Simulation summary

TlInBi2S4 (R-3m), 2 + 2 superlattice by mBEEF -> ΔHf -0.36 eV/atom
Sr₂AuGa₄Al₃ (P4̄m2) by r²SCAN -> ΔHf -0.46 eV/atom